Computed values

Zn₄Te₃Se (P-43m, no. 215), neutral tellurium vacancy, Te-rich limit
functional: r2SCAN+rVV10
unrelaxed formation energy: 4.38 eV
change of net moment: 0.0 μB

BiPdTe (Pmn2₁, no. 31)
functional: r2SCAN+rVV10
states at the Fermi level: 0.52 per eV per atom